Simulation summary

| crystal | space group | method | remark | result |
|---|---|---|---|---|
| VCs2F4 | I4/mmm, no. 139 | PET-OMat-S (machine-learned potential) | not the ground state | unit cell volume (Z = 2) 283.3 Å³ |
| SnTiO4 | P2/c, no. 13 | r2SCAN | - | cell volume (12 atoms) 132.2 Å³ |
| mullite-type Ga4Bi2O9 | - | r2SCAN+D3 | - | volume of the unit cell 386.1 Å³; number of formula units Z 2 |
| Cu6NiCo | Cmmm, no. 65 | PBEsol | - | conventional cell volume (16 atoms) 177.8 Å³; volume per atom 11.11 Å³ |
| Ti4Si3Ge | C2/m, no. 12 | PBEsol | - | volume of the conventional unit cell 231.8 Å³; number of formula units Z 2 |
| Co3Ni4Ag | P2/m | EAM (force field) | - | volume of the conventional unit cell 95.37 Å³; number of atoms in the cell 8 |
| MoCr4Ga | F-43m | r2SCAN | - | conventional cell volume (24 atoms) 302.9 Å³; volume per atom 12.62 Å³ |
| Mo4Zn3MgO16 | C2, no. 5 | PBEsol | - | cell volume V (48 atoms) 520.8 Å³ |